DFT results

Formula & Symmetry & Case & Functional & Remark & Result \\
\hline
AuGa & I4/mcm & - & r2SCAN meta-GGA & - & closest Au–Ga contact distance 2.54 Å \\
Sr2Au7Sb & P-4m2 & - & r2SCAN meta-GGA & - & Sr 4d projected DOS at the Fermi level (states/eV per Sr atom) 0.26; Au 5d projected DOS at the Fermi level (states/eV per Au atom) 0.070; Sb 5s projected DOS at the Fermi level (states/eV per Sb atom) 0.043; Sb 5p projected DOS at the Fermi level (states/eV per Sb atom) 0.42 \\
C16H9NO2S & P-1 & - & r2SCAN+rVV10 & - & closest C–H contact distance 1.08 Å; closest C–O contact distance 1.21 Å; closest C–N contact distance 1.30 Å; nearest-neighbour spacing d(C–C) 1.38 Å; closest C–S contact distance 1.71 Å \\
NiAl(001)/GaAs(001) contact & - & - & r2SCAN meta-GGA & an idealized interface; this method failed its lab check on Si and Ge & electron injection barrier at the contact 0.47 eV; ΦBp 0.49 eV \\
LiCaYPd2 & Pnma & - & DFT (PBEsol) & - & enthalpy of formation -0.58 eV per atom \\
HgSnS & Cmcm & - & r2SCAN with spin–orbit coupling & The undoped crystal's own electrons and holes change the coefficient by 10 μV/K or more up to 10²⁰ per cm³ at 300 K, up to 10²⁰ at 600 K and up to 10²⁰ at 900 K, and the second set's often at heavier doping and lower temperature too. Those values, of which some even have their sign reversed, hang on the overlap, and on giving electrons and holes the same relaxation time. r2SCAN can close a real gap. HSE06 gives these bands no gap & intrinsic Seebeck coefficient along the c axis at room temperature 5 μV K⁻¹; intrinsic Seebeck coefficient along the c axis at 600 K 20 μV K⁻¹; intrinsic Seebeck coefficient along the c axis at 900 K 36 μV K⁻¹ \\
Sc3MgCu2 & P4/mmm & - & r2SCAN meta-GGA & - & electronic DOS at the Fermi energy 0.61 per eV per atom \\
La4Ag & I4/mmm & - & r2SCAN meta-GGA & - & interband part of Im ε(ω) at a photon energy of 0.5 eV 45; interband part of Im ε(ω) at a photon energy of 0.75 eV 38; interband part of Im ε(ω) at a photon energy of 1 eV 39; interband part of Im ε(ω) at a photon energy of 1.25 eV 41; interband part of Im ε(ω) at a photon energy of 1.5 eV 34; interband part of Im ε(ω) at a photon energy of 2 eV 21 \\
Na2Li2P2S6 & C2/m & - & HSE06 hybrid DFT & - & theoretical direct gap Eg^dir 4.07 eV; theoretical fundamental gap including spin–orbit effects 3.68 eV \\
HfZrC2 & P4/mmm & - & optB88-vdW & - & electronic DOS in a window of about ±0.2 eV centered on the Fermi energy 0.134 states/eV per atom \\
Si6Sn2CGe3 & Fmm2 & - & GFN1-xTB (tight binding) & - & isotropic aggregate VS 2.730 km s⁻¹; Debye temperature from elastic constants 323.8 K \\
Cd(OH)Cl & P3m1 & - & HSE06 hybrid DFT & - & theoretical band-gap energy 3.95 eV \\
FeO & C2/c & - & r2SCAN+U & - & free energy of adsorption ΔG_ads of OH 0.59 eV; O₂ evolution overvoltage 0.88 V; ΔG_O* − ΔG_OH* 2.11 eV \\
MgNiSi2 & P2_1/m & - & r2SCAN meta-GGA & metallic, and in good metals electrons carry most of the heat & electronic contribution to the thermal conductivity at room temperature (Wiedemann–Franz law) 58 W/(m·K); ratio of bulk to shear moduli (K/G) 2.37; longitudinal acoustic velocity 6.74 km s⁻¹; sound velocity vT (shear mode) 3.50 km s⁻¹; vm 3.92 km s⁻¹; Debye temperature (ΘD) 476 K; amorphous limit of the lattice thermal conductivity 1.3 W/(m·K) \\
Al2S3 & Cc & - & r2SCAN meta-GGA & - & compression modulus 39 GPa \\
ordered Ta1.5Nb1.5Sn & R32 & - & r2SCAN meta-GGA & - & theoretical fundamental gap including spin–orbit effects 0.00 eV \\
MgCdPd3Si & R3m & +1.6% uniaxial strain along [1-100] & DFT (PBEsol) & - & lowest zone-center optical phonon frequency (negative if imaginary) -43.06 cm^-1 \\
C2H20GaNO14S2 & P2_1 & - & r2SCAN+rVV10 & - & average Bader volume per N atom 10.6 Å^3; average Bader volume per H atom 3.0 Å^3; average Bader volume per Ga atom 6.8 Å^3; average Bader volume per C atom 9.8 Å^3; average Bader volume per O atom 16.8 Å^3; average Bader volume per S atom 3.6 Å^3 \\
ordered Mg0.5Zn0.5Sb & Pca2_1 & - & HSE06 hybrid DFT & - & theoretical direct gap Eg^dir 0.68 eV \\
GaSe on In2Se3-oct & - & - & r2SCAN+rVV10 & - & interlayer adhesion energy 12.5 meV/Å²; d_int 3.50 Å; interfacial dipole step ΔV -0.161 eV \\
Ta3Ru & Fm-3m & spin-orbit: if heavy & the bands' velocities (r2SCAN, with PBEsol's spin-orbit correction) & - & plasma frequency (r2SCAN, with any SOC correction) 5.41 eV \\
Li6AuCd5 & Immm & - & r2SCAN meta-GGA & - & perceptual lightness L* 92; a* (CIELAB colour) 1; CIELAB b* -1; chroma C* 2 \\
Fm-3m TaN(100) on Fm-3m ScAs(100) & - & - & r2SCAN+rVV10 & - & separation work 1.36 J/m^2; closest atomic contact across the interface 2.29 Å; ΔΦ (film relative to the substrate) -1.28 eV \\
SiC9 glass (3.299 g/cc) & - & - & r2SCAN+rVV10 & a learned potential made the glass; the glass is under strong stress; this method failed its lab check; its conductivities tend to be low & κAF(100 K) 0.397 W/(m·K); κAF(150 K) 0.751 W/(m·K); κAF(200 K) 1.11 W/(m·K); κAF(250 K) 1.45 W/(m·K); κAF(400 K) 2.17 W/(m·K); κAF(500 K) 2.45 W/(m·K) \\